Computed values

According to r2SCAN, the (31-1) surface of Mg2V2O7 (magnesium pyrovanadate) (No. 12) has a surface energy γ of 0.72 J/m².